Ru2YbO6 [P-31m] by DFT-r2SCAN => enthalpy of formation -1.78 eV atom⁻¹
barium pyrocarbonate (BaC2O5) [Pc], gap: HSE06, wavelength: 266, thickness: 500 by r2SCAN with independent particles and HSE06's gap, at long wavelengths => independent-particle refractive index in the long-wavelength limit 1.59, long-wavelength birefringence in the independent-particle approximation 0.221